Calculated properties

r2SCAN+rVV10 gives monoclinic Se4 Te1 Y5 (C2/m, monoclinic) a wavelength (dip in reflectance) of 400 nm and a reflectance (dip in reflectance) of 8 %.
r2SCAN predicts that tetragonal Pt9 Sb1 Si2 (P4/mmm, tetragonal) has a states at the Fermi level of 0.49 per eV per atom.
PBEsol gives hexagonal Ge1 Mo1 Si1 (P-62m, hexagonal) a lowest optical phonon at the zone centre (negative if imaginary) of 67.95 cm⁻¹.
PBEsol predicts that monoclinic S5 Sc5 Si1 (C2/m, monoclinic) has a lowest optical phonon at the zone centre (negative if imaginary) of 129.2 cm⁻¹.
r2SCAN gives PrGa2Al2 (I4/mmm) a resistivity times mean free path along worst axis of 15.3 ×10⁻¹⁶ Ω m².
r2SCAN with HSE06 band edges predicts that Lu3W on amorphous SiO2 (remark: a learned potential made the glass; doubtful) has a hole barrier of 5.98 eV.
r2SCAN, harmonic predicts that trigonal Br1 Cs1 K8 (P3m1, trigonal) (remark: relaxed again to a volume 8% larger than its try's) has a lowest optical phonon at Γ (negative if imaginary) by r2SCAN of 8 cm⁻¹, a highest phonon at Γ without the LO shift by r2SCAN of 96 cm⁻¹, a lowest phonon among the waves that double the cell (negative if imaginary) by r2SCAN of 4 cm⁻¹, a most imaginary phonon (negative, or 0 if there is none) by r2SCAN of 0 cm⁻¹, a top of the phonon spectrum by r2SCAN of 96 cm⁻¹ and a mean phonon frequency by r2SCAN of 54 cm⁻¹.
r2SCAN + spin-orbit coupling predicts that Ag2TiV2S6 (C2/m) has an orbital moments (spins along b, Ti) of -0.004 μB and an orbital moments (spins along b, V) of -0.025 μB.
r2SCAN predicts that cubic Ag3 Ge1 O4 (P-43n, cubic) has a plasma frequency of 0.97 eV, a rms Fermi velocity of 1.28 ×10⁵ m/s, a resistivity times mean free path of 76.0 ×10⁻¹⁶ Ω m² and a spin polarisation of current of -95 %.
r2SCAN+rVV10 predicts that monoclinic Br4 I3 Na8 (C2/m, monoclinic) has a plasma frequency of 0.65 eV, a rms Fermi velocity of 2.58 ×10⁵ m/s, a resistivity times mean free path of 338 ×10⁻¹⁶ Ω m², a lowest plasma frequency of 0.53 eV, a highest plasma frequency of 0.76 eV and a resistivity times mean free path along best axis of 245 ×10⁻¹⁶ Ω m².
r2SCAN+SOC gives tetragonal B1 C1 La4 Pd2 Zn2 (I4/mmm, tetragonal) (uniaxial ε_[100] = +2.4%, ε⊥ = 0) a calculated band gap of 0.0 eV.
PBEsol predicts that a (10-10)-cut slab of Ge1 Mn2 (~14 Å thick, outermost Mn replaced by Ni) has a density of states within about 0.2 eV of the Fermi level of 0.899 states/eV per atom, a spin polarisation near the Fermi level of -3.77 % and a largest spin moment on one atom of 2.538 μB.
HSE06 predicts that NaLa2WO6 (P21/c) has a calculated band gap of 1.7 eV.
HSE06 gives a Zr–O defect pair (Zr_{Hf}–O_{i}) in monoclinic hafnium oxide (P2_1/c, monoclinic) a metastable transition level above valence band (+2/+1) of 0.90 eV, a metastable transition level below conduction band (+2/+1) of 4.78 eV, a metastable transition level above valence band (+1/0) of 0.88 eV, a metastable transition level below conduction band (+1/0) of 4.81 eV, a metastable transition level above valence band (0/-1) of 2.88 eV and a metastable transition level below conduction band (0/-1) of 2.81 eV.
r2SCAN + spin-orbit coupling gives p-type transport in orthorhombic O6 Pd1 Pt2 Sr1 (Cmmm, orthorhombic) (remark: The undoped crystal's own electrons and holes change the coefficient by 10 μV/K or more up to 10¹⁸ per cm³ at 300 K, up to 10²⁰ at 600 K and up to 10²⁰ at 900 K, and the second set's often at heavier doping and lower temperature too. Those values hang on the gap, and on giving electrons and holes the same relaxation time. r2SCAN usually makes a gap too narrow. HSE06 gives these bands a gap of 1.67 eV) a Seebeck coefficient at 300 K (doping 1e+18 per cm³) of 696 μV/K, a Seebeck coefficient at 300 K (doping 1e+19 per cm³) of 510 μV/K, a Seebeck coefficient at 300 K (doping 1e+20 per cm³) of 314 μV/K and a Seebeck coefficient at 300 K (doping 1e+21 per cm³) of 129 μV/K.
r2SCAN predicts that orthorhombic Sn1 Ti3 Zn2 (Cmmm, orthorhombic) has a states at the Fermi level per eV per atom of its element (Ti 3d) of 0.40, a states at the Fermi level per eV per atom of its element (Zn 3d) of 0.008, a states at the Fermi level per eV per atom of its element (Sn 5s) of 0.005 and a states at the Fermi level per eV per atom of its element (Sn 5p) of 0.068.